hexagonal Mo$_3$BaTe$_3$ (space group #176), wavelength: 633, thickness: 10 by r²SCAN+rVV10 → least plasma energy over polarisations 0.82 eV, width of the clear window above the lowest plasmon 0.00 eV, reflectance at 633 nm 39 %, plasmonic quality −ε1/ε2 at 633 nm 0.00, lightness L* 70, redness a* -1
hexagonal IrTlO$_3$ (space group #194), wavelength: 633, thickness: 10 by DFT (r2SCAN) → least plasma energy over polarisations 1.85 eV, width of the clear window above the lowest plasmon 0.91 eV, reflectance at 633 nm 15 %, plasmonic quality −ε1/ε2 at 633 nm 0.00, lightness L* 47, redness a* 1
orthorhombic ZrSBr (space group #59) by r²SCAN+rVV10 → least plasma energy over polarisations 0.59 eV, share of sunlight that a flat surface absorbs 58 %, plasmonic quality −ε1/ε2 at 633 nm 0.00, reflectance at 633 nm 40 %
ZnAl3 (space group Pm-3m), wavelength: 200, thickness: 10 by DFT (r2SCAN) → least plasma energy over polarisations 11.86 eV, reflectance at 200 nm 91 %, plasmonic quality −ε1/ε2 at 200 nm 7.41, lightness L* 94, redness a* -1, yellowness b* -2